Simulation summary

HSE06 predicts that ZrSnO$_{4}$ (Cmmm) has a static relative permittivity of 17.9.

r2SCAN+rVV10 gives USnF$_{6}$ (P2/c) a μ_U of 1.67 μ_B.

r2SCAN+rVV10 predicts that melt-quenched amorphous Si$_{0.79}$Sr$_{0.16}$Mg$_{0.05}$O$_{0.65}$N$_{0.76}$ (remark: a learned potential made the glass) has a high-frequency dielectric constant of 3.21 and a static dielectric constant (electronic + ionic) of 8.78.

HSE06 gives interstitial H in AlN (Fm-3m) a trap level E$_{t}$ − E$_{v}$ (+/−) of 4.08 eV and a trap depth E$_{c}$ − E$_{t}$ (+/−) of 1.97 eV.